Simulation summary

At the r2SCAN meta-GGA level, YInTeO6 (space group P-31c) shows an average phonon frequency of the Y atoms of 171 cm⁻¹, an average phonon frequency of the In atoms of 179 cm⁻¹, an average phonon frequency of the Te atoms of 261 cm⁻¹ and an average phonon frequency of the O atoms of 452 cm⁻¹. According to r2SCAN meta-GGA, orthorhombic La₅Y₃O₁₂ (space group I2₁2₁2₁) has a bulk modulus divided by modulus of rigidity of 2.62, a longitudinal speed of sound of 5.82 km/s, a S-wave velocity VS of 2.93 km/s, a Debye velocity of 3.28 km/s, a Debye temp. of 380 K and a minimum lattice thermal conductivity κ_min of 0.98 W/m-K.